[r²SCAN] AcPdO3 in Pnma (remark: the crystal is unstable): decomposition energy per O2 released = 0.42 eV per molecule
[r²SCAN] Ba2 O6 Sr1 W1 in C2/m, No. 12, species: O2: decomposition energy per O2 released = 8.67 eV per molecule, relative mass loss Δm/m0 for the first O2 release step = 7.5 %